Am1 I4 Pb1 (C2/m) was studied in r²SCAN+rVV10, where its conduction-band mass along the layers equals 0.40 m₀, its n-type DOS effective mass equals 0.71 m₀, its effective density of states at the conduction band edge at 300 K equals 1.5e+19 per cm³, its energy offset of the next same-spin conduction band equals 0.04 eV, its m$_h$ equals 2.9 m₀ and its in-plane effective mass of holes equals 2.0 m₀. a cubic LaCd(100)/tetragonal Pr$_2$O$_2$Te(102) stack was studied in r²SCAN+rVV10 with HSE06 band edges (remark: this method failed a lab check: a barrier's change between two metals on one substrate; 4f levels left out), where its electron injection barrier equals 0.20 eV and its hole injection barrier equals 2.05 eV.